We ran PET-OMat, on slabs that it relaxed and DFT didn't on rhombohedral CsGdO₂ (R-3m) and found that its mean surface energy γ of the equilibrium morphology, with slab geometries optimised by an ML potential alone is 0.23 J/m2, its fraction of the equilibrium crystal shape covered by its dominant {hkl} family, from slabs relaxed only with a machine-learning potential is 42 %, its flatness of the equilibrium crystal shape from slabs relaxed only with a machine-learned interatomic potential is 1.41, its elongation ratio of the Wulff construction (ML-potential-relaxed slabs, no DFT relaxation) is 1 and its sphericity of the equilibrium crystal shape (MLIP-only slab relaxation) is 0.86. We ran PET-OMat, on slabs that it relaxed and DFT didn't on rhombohedral KGdO₂ (R-3m) and found that its mean surface energy γ of the equilibrium morphology, with slab geometries optimised by an ML potential alone is 0.48 J/m2, its fraction of the equilibrium crystal shape covered by its dominant {hkl} family, from slabs relaxed only with a machine-learning potential is 91 %, its flatness of the equilibrium crystal shape from slabs relaxed only with a machine-learned interatomic potential is 1.07, its elongation ratio of the Wulff construction (ML-potential-relaxed slabs, no DFT relaxation) is 1 and its sphericity of the equilibrium crystal shape (MLIP-only slab relaxation) is 0.83.